DFT results

Task: estimate the r2SCAN+rVV10 result for chalcopyrite lithium indium telluride (LiInTe2).
Answer: Cv (T = 50 K) 42.4 J/(mol K), Cv (T = 100 K) 66.8 J/(mol K), Cv (T = 200 K) 87.2 J/(mol K), Cv (T = 298 K) 93.6 J/(mol K), Cv (T = 600 K) 98.0 J/(mol K) and Cv (T = 1000 K) 99.2 J/(mol K)

Task: estimate the r2SCAN result for NdBO3 in Pnma.
Answer: Cv (T = 50 K) 14.0 J/(mol K), Cv (T = 100 K) 38.0 J/(mol K), Cv (T = 200 K) 66.5 J/(mol K), Cv (T = 298 K) 82.5 J/(mol K), Cv (T = 600 K) 106.5 J/(mol K) and Cv (T = 1000 K) 117.0 J/(mol K)

Task: estimate the r2SCAN result for the gadolinium copper oxide GdCuO$_2$ in R-3m.
Answer: Cv (T = 50 K) 23.2 J/(mol K), Cv (T = 100 K) 44.4 J/(mol K), Cv (T = 200 K) 70.0 J/(mol K), Cv (T = 298 K) 82.4 J/(mol K), Cv (T = 600 K) 94.4 J/(mol K) and Cv (T = 1000 K) 97.6 J/(mol K)

Q: What does r2SCAN+U give for CuCoPdO4 in Imma?
A: The Cv (T = 50 K) is 14.7 J/(mol K), the Cv (T = 100 K) is 43.4 J/(mol K), the Cv (T = 200 K) is 95.9 J/(mol K), the Cv (T = 298 K) is 128.1 J/(mol K), the Cv (T = 600 K) is 160.3 J/(mol K) and the Cv (T = 1000 K) is 169.4 J/(mol K).

Q: What does r2SCAN+U give for NiInTeO$_6$ in P4$_2$nm?
A: The Cv (T = 50 K) is 21.6 J/(mol K), the Cv (T = 100 K) is 64.8 J/(mol K), the Cv (T = 200 K) is 130.5 J/(mol K), the Cv (T = 298 K) is 167.4 J/(mol K), the Cv (T = 600 K) is 207.0 J/(mol K) and the Cv (T = 1000 K) is 217.8 J/(mol K).

Q: What does r2SCAN give for BiGa$_3$(BO$_3$)$_4$ in R32?
A: The Cv (T = 50 K) is 38 J/(mol K), the Cv (T = 100 K) is 116 J/(mol K), the Cv (T = 200 K) is 240 J/(mol K), the Cv (T = 298 K) is 314 J/(mol K), the Cv (T = 600 K) is 422 J/(mol K) and the Cv (T = 1000 K) is 466 J/(mol K).

Task: estimate the r2SCAN result for the indium rhodium fluoride InRhF$_6$ in R-3.
Answer: Cv (T = 50 K) 31.2 J/(mol K), Cv (T = 100 K) 78.4 J/(mol K), Cv (T = 200 K) 136.0 J/(mol K), Cv (T = 298 K) 164.0 J/(mol K), Cv (T = 600 K) 188.8 J/(mol K) and Cv (T = 1000 K) 195.2 J/(mol K)

Task: estimate the r2SCAN+U result for Mn3OF5 in C2/m.
Answer: Cv (T = 50 K) 32.4 J/(mol K), Cv (T = 100 K) 92.7 J/(mol K), Cv (T = 200 K) 163.8 J/(mol K), Cv (T = 298 K) 191.7 J/(mol K), Cv (T = 600 K) 215.1 J/(mol K) and Cv (T = 1000 K) 221.4 J/(mol K)

Task: estimate the r2SCAN+U result for Ruddlesden-Popper Sr3Fe2O6 in I4/mmm.
Answer: Cv (T = 50 K) 40 J/(mol K), Cv (T = 100 K) 110 J/(mol K), Cv (T = 200 K) 192 J/(mol K), Cv (T = 298 K) 228 J/(mol K), Cv (T = 600 K) 261 J/(mol K) and Cv (T = 1000 K) 270 J/(mol K)

Task: estimate the r2SCAN result for the silver zinc gallium fluoride AgZnGaF$_6$ in P-31c.
Answer: Cv (T = 50 K) 49.5 J/(mol K), Cv (T = 100 K) 100.8 J/(mol K), Cv (T = 200 K) 164.7 J/(mol K), Cv (T = 298 K) 191.7 J/(mol K), Cv (T = 600 K) 215.1 J/(mol K) and Cv (T = 1000 K) 221.4 J/(mol K)

Task: estimate the r2SCAN+rVV10 result for the sodium strontium arsenide NaSrAs in P-62m.
Answer: Cv (T = 50 K) 27.9 J/(mol K), Cv (T = 100 K) 54.6 J/(mol K), Cv (T = 200 K) 68.7 J/(mol K), Cv (T = 298 K) 72.0 J/(mol K), Cv (T = 600 K) 74.1 J/(mol K) and Cv (T = 1000 K) 74.7 J/(mol K)

Task: estimate the r2SCAN result for double perovskite Sr$_2$InTaO$_6$.
Answer: Cv (T = 50 K) 41 J/(mol K), Cv (T = 100 K) 101 J/(mol K), Cv (T = 200 K) 170 J/(mol K), Cv (T = 298 K) 203 J/(mol K), Cv (T = 600 K) 235 J/(mol K) and Cv (T = 1000 K) 244 J/(mol K)

Task: estimate the r2SCAN result for Ti$_2$Ni$_2$Sn intermetallic in P4$_2$/mnm.
Answer: Cv (T = 50 K) 25.0 J/(mol K), Cv (T = 100 K) 72.5 J/(mol K), Cv (T = 200 K) 107.0 J/(mol K), Cv (T = 298 K) 116.5 J/(mol K), Cv (T = 600 K) 122.5 J/(mol K) and Cv (T = 1000 K) 124.0 J/(mol K)

Q: What does r2SCAN give for BVO (BiVO4) in Pbcn?
A: The Cv (T = 50 K) is 27.6 J/(mol K), the Cv (T = 100 K) is 58.2 J/(mol K), the Cv (T = 200 K) is 94.8 J/(mol K), the Cv (T = 298 K) is 114.6 J/(mol K), the Cv (T = 600 K) is 138.0 J/(mol K) and the Cv (T = 1000 K) is 145.2 J/(mol K).

Q: What does r2SCAN+rVV10 give for Bi2CuF12 in P-1?
A: The Cv (T = 50 K) is 81 J/(mol K), the Cv (T = 100 K) is 174 J/(mol K), the Cv (T = 200 K) is 272 J/(mol K), the Cv (T = 298 K) is 316 J/(mol K), the Cv (T = 600 K) is 357 J/(mol K) and the Cv (T = 1000 K) is 368 J/(mol K).

Q: What does r2SCAN give for Zn$_2$Si$_2$As$_3$P in C2?
A: The Cv (T = 50 K) is 43.2 J/(mol K), the Cv (T = 100 K) is 96.8 J/(mol K), the Cv (T = 200 K) is 154.4 J/(mol K), the Cv (T = 298 K) is 176.0 J/(mol K), the Cv (T = 600 K) is 192.8 J/(mol K) and the Cv (T = 1000 K) is 196.8 J/(mol K).